crystal; symmetry; theory; result
KNiCoCl6; P312; r²SCAN+U+rVV10; "Ni quadrupolar coupling constant CQ (absolute value) 1.80 MHz; position of the highest-frequency peak in the nickel NQR spectrum 0.898 MHz; principal component of the electric field gradient at the cobalt site -0.76 ×10²¹ V/m²; ηQ(Co) 0.00; Co quadrupolar coupling constant CQ (absolute value) 7.74 MHz; position of the highest-frequency peak in the cobalt NQR spectrum 1.66 MHz"
Mn4ZnAlC2; P-6m2, #187; r2SCAN; "Al quadrupolar coupling constant CQ (absolute value) 9.40 MHz; position of the highest-frequency peak in the aluminum NQR spectrum 2.82 MHz; principal component of the electric field gradient at the carbon site 0.44 ×10²¹ V/m²; ηQ(C) 0.00"
LaNiPdGa2; P4/nmm; r2SCAN; "Ni quadrupolar coupling constant CQ (absolute value) 5.97 MHz; position of the highest-frequency peak in the nickel NQR spectrum 2.98 MHz; principal component of the electric field gradient at the palladium site 4.28 ×10²¹ V/m²; ηQ(Pd) 0.00; Pd quadrupolar coupling constant CQ (absolute value) 68.3 MHz; position of the highest-frequency peak in the palladium NQR spectrum 20.5 MHz"
Ba2CaCuMo2F14; C2/c, #15; r²SCAN+U; "Ca quadrupolar coupling constant CQ (absolute value) 2.61 MHz; position of the highest-frequency peak in the calcium NQR spectrum 0.559 MHz; principal component of the electric field gradient at the copper site -17.5 ×10²¹ V/m²; ηQ(Cu) 0.14; Cu quadrupolar coupling constant CQ (absolute value) 93.0 MHz; position of the highest-frequency peak in the copper NQR spectrum 46.7 MHz"
C2H8N2S2Zn2; Pbca; r²SCAN+rVV10; "Zn quadrupolar coupling constant CQ (absolute value) 6.01 MHz; position of the highest-frequency peak in the zinc NQR spectrum 1.77 MHz; principal component of the electric field gradient at the carbon site 2.45 ×10²¹ V/m²; ηQ(C) 0.32; principal component of the electric field gradient at the sulfur site -3.08 ×10²¹ V/m²; ηQ(S) 0.60"
Pt2ZnGa; P4/mmm; r2SCAN; "Ga quadrupolar coupling constant CQ (absolute value) 11.4 MHz; position of the highest-frequency peak in the gallium NQR spectrum 5.68 MHz"
La2Pd4Sb3As; P-4m2, #115; r2SCAN; "As quadrupolar coupling constant CQ (absolute value) 87.9 MHz; position of the highest-frequency peak in the arsenic NQR spectrum 43.9 MHz"
NaNiUS3; Cmcm, #63; r2SCAN; "Ni quadrupolar coupling constant CQ (absolute value) 15.4 MHz; position of the highest-frequency peak in the nickel NQR spectrum 8.25 MHz"
TiNiP; Pnma, #62; r2SCAN; "Ni quadrupolar coupling constant CQ (absolute value) 7.18 MHz; position of the highest-frequency peak in the nickel NQR spectrum 3.59 MHz; principal component of the electric field gradient at the phosphorus site 2.90 ×10²¹ V/m²; ηQ(P) 0.27"
CsRuCl6; R-3m, #166; r²SCAN+rVV10; "Ru quadrupolar coupling constant CQ (absolute value) 9.48 MHz; position of the highest-frequency peak in the ruthenium NQR spectrum 2.84 MHz; principal component of the electric field gradient at the chlorine site 19.1 ×10²¹ V/m²; ηQ(Cl) 0.03; Cl quadrupolar coupling constant CQ (absolute value) 37.7 MHz; position of the highest-frequency peak in the chlorine NQR spectrum 18.8 MHz"
cesium nickel bromide; P6_3/mmc, #194; r²SCAN+U+rVV10; "Ni quadrupolar coupling constant CQ (absolute value) 0.999 MHz; position of the highest-frequency peak in the nickel NQR spectrum 0.499 MHz; principal component of the electric field gradient at the bromine site -18.0 ×10²¹ V/m²; ηQ(Br) 0.51; Br quadrupolar coupling constant CQ (absolute value) 134 MHz; position of the highest-frequency peak in the bromine NQR spectrum 70.1 MHz"
Sc10Sb3As3; P-62m, #189; r2SCAN; "As quadrupolar coupling constant CQ (absolute value) 31.1 MHz; position of the highest-frequency peak in the arsenic NQR spectrum 15.6 MHz"
MnPd2Cu5; Pbam, #55; r2SCAN; "Pd quadrupolar coupling constant CQ (absolute value) 21.3 MHz; position of the highest-frequency peak in the palladium NQR spectrum 6.39 MHz"
Ca6Bi2AsP; P21/c; r²SCAN+rVV10; "As quadrupolar coupling constant CQ (absolute value) 25.5 MHz; position of the highest-frequency peak in the arsenic NQR spectrum 14.5 MHz; principal component of the electric field gradient at the phosphorus site -1.35 ×10²¹ V/m²; ηQ(P) 0.91"
Mg30NiCrO32; P4/mmm, #123; r²SCAN+U; "Cr quadrupolar coupling constant CQ (absolute value) 38.0 MHz; position of the highest-frequency peak in the chromium NQR spectrum 19.0 MHz"
ScMoC2; P6_3/mmc, #194; r2SCAN; "Mo quadrupolar coupling constant CQ (absolute value) 2.26 MHz; position of the highest-frequency peak in the molybdenum NQR spectrum 0.679 MHz; principal component of the electric field gradient at the carbon site 0.79 ×10²¹ V/m²; ηQ(C) 0.00"
NpHICl; R3m, #160; r²SCAN+rVV10; "I quadrupolar coupling constant CQ (absolute value) 144 MHz; position of the highest-frequency peak in the iodine NQR spectrum 43.1 MHz; principal component of the electric field gradient at the chlorine site 0.32 ×10²¹ V/m²; ηQ(Cl) 0.15; Cl quadrupolar coupling constant CQ (absolute value) 0.638 MHz; position of the highest-frequency peak in the chlorine NQR spectrum 0.320 MHz"
KAlWO5; C2/c, #15; r2SCAN; "Al quadrupolar coupling constant CQ (absolute value) 3.03 MHz; position of the highest-frequency peak in the aluminum NQR spectrum 0.806 MHz; principal component of the electric field gradient at the tungsten site 17.2 ×10²¹ V/m²; ηQ(W) 0.76"
LiAcBiH; P3m1, #156; r2SCAN; "H quadrupolar coupling constant CQ (absolute value) 0.0031 MHz; position of the highest-frequency peak in the hydrogen NQR spectrum 0.0023 MHz"
Ca2Zn4AlSi3; P-4m2, #115; r2SCAN; "Al quadrupolar coupling constant CQ (absolute value) 11.0 MHz; position of the highest-frequency peak in the aluminum NQR spectrum 3.31 MHz"
Nb2Ru5B2Sb; P4/mbm, #127; r2SCAN; "B quadrupolar coupling constant CQ (absolute value) 0.194 MHz; position of the highest-frequency peak in the boron NQR spectrum 0.112 MHz; principal component of the electric field gradient at the antimony site 14.7 ×10²¹ V/m²; ηQ(Sb) 0.00; Sb quadrupolar coupling constant CQ (absolute value) 194 MHz; position of the highest-frequency peak in the antimony NQR spectrum 58.1 MHz"
TiNbAlC; P-3m1, #164; r2SCAN; "Nb quadrupolar coupling constant CQ (absolute value) 26.3 MHz; position of the highest-frequency peak in the niobium NQR spectrum 4.38 MHz; principal component of the electric field gradient at the aluminum site -4.38 ×10²¹ V/m²; ηQ(Al) 0.00; Al quadrupolar coupling constant CQ (absolute value) 15.5 MHz; position of the highest-frequency peak in the aluminum NQR spectrum 4.66 MHz"
BaGaTeO6; P-31c; r2SCAN; "O quadrupolar coupling constant CQ (absolute value) 5.33 MHz; position of the highest-frequency peak in the oxygen NQR spectrum 1.46 MHz"
SrCo6Ga12; R-3m; r2SCAN; "Co quadrupolar coupling constant CQ (absolute value) 9.48 MHz; position of the highest-frequency peak in the cobalt NQR spectrum 1.92 MHz"